Calculated properties

* ordered ZnSe0.8S0.2 in Imm2: r2SCAN+rVV10 ΔH_f -0.85 eV per atom
* BaNb2Co2As4 (barium niobium cobalt arsenide) in P21/m: DFT (r2SCAN) ΔH_f -0.67 eV per atom